At the RPA+ on HSE06's orbitals level, Ge migration by the vacancy mechanism in Al2O3 (θ-phase, on Al's site, paired with a vacancy of Al, charge -2) (remark: this method missed its lab check) shows an activation energy for migration along [0 1 0] of 3.10 eV.
According to r2SCAN on a learned potential's paths, interstitial ruthenium (Ruᵢ) diffusion in Heusler Ru₂MnGa [Fm3̄m] (path: the easiest) has an activation energy for migration of 0.58 eV.
At the RPA+ on r2SCAN's orbitals level, interstitial phosphorus (Pᵢ) diffusion in zinc-blende GaAs (+1 charge state) (remark: r2SCAN's gap at that k-point is only 0.47 eV in one structure, and the RPA is unsure at small gaps) shows a migration barrier in all three dimensions of 0.65 eV.
At the CCSD(T) embedded in RPA+ level, O migration by the vacancy mechanism in Y2O3 (bixbyite, charge +2) (remark: not checked against measurements) shows a migration barrier for a nearest-neighbor hop of 2.92 Å of 1.01 eV.
According to RPA+ on r2SCAN's orbitals, interstitial titanium (Tiᵢ) diffusion in diamond-cubic C (neutral) has a migration barrier in all three dimensions of 1.56 eV.
At the HSE06 on a learned potential's paths level, S migration by the vacancy mechanism in Ba2ZrS4 [I4/mmm] (charge: -2, path: the easiest) shows an activation energy for migration of 0.65 eV.
At the r2SCAN on a learned potential's paths level, V_Ge migration in La₅Ge₆ [Cmmm] (path: the easiest) shows an activation energy for migration of 0.91 eV.
According to DFT (r2SCAN), interstitial hydrogen (Hᵢ) diffusion in zinc-blende ZnSe (+1 charge state) (remark: this method missed its lab check) has a migration barrier in all three dimensions of 0.54 eV.
According to hybrid DFT (HSE06), interstitial carbon (Cᵢ) diffusion in orthorhombic Si₂N₂O (neutral) (remark: At the highest saddle the closed shell isn't the lowest electronic state) has an energy barrier for three-dimensional migration of 3.59 eV.
According to HSE06 on a learned potential's paths, Mg migration by the interstitial mechanism in rutile MgF2 [P42/mnm] (charge: 2, path: the easiest) has an activation energy for migration of 0.44 eV.
According to CCSD(T) embedded in RPA+, interstitial fluorine (Fᵢ) diffusion in rutile SnO₂ (+1 charge state) (remark: this method missed its lab check) has an activation energy for migration along [1 1 0] of 1.84 eV.
At the DFT (r2SCAN) level, interstitial silver (Agᵢ) diffusion in zinc-blende GaSb (+1 charge state) shows a migration barrier in all three dimensions of 0.24 eV.
At the hybrid DFT (HSE06) level, interstitial indium (Inᵢ) diffusion in α-quartz GeO₂ (+3 charge state) shows a migration barrier E_m in the [0 0 1] direction of 0.42 eV.
At the RPA+ on r2SCAN's orbitals level, interstitial phosphorus (Pᵢ) diffusion in 3C-SiC (+3 charge state) (remark: In r2SCAN a form with the displaced host atom further from the guest, or the host further rearranged, lies up to 0.5 eV below the lowest compact form; this method missed its lab check) shows a migration barrier in all three dimensions of 1.73 eV.
At the CCSD(T) embedded in RPA+ level, Al migration by the interstitial mechanism in BN (zinc-blende, charge +1) (remark: At the highest saddle the closed shell isn't the lowest electronic state; A doubles amplitude reaches 0.18, so one determinant may be a poor start; this method missed its lab check) shows a migration barrier in all three dimensions of 4.16 eV.
According to DFT (r2SCAN), interstitial hydrogen (Hᵢ) diffusion in bulk 2H-WSe₂ (+1 charge state) has an energy barrier for migration within the (0 0 1) plane of 1.03 eV and an upper limit of the migration energy for three-dimensional diffusion of 1.36 eV.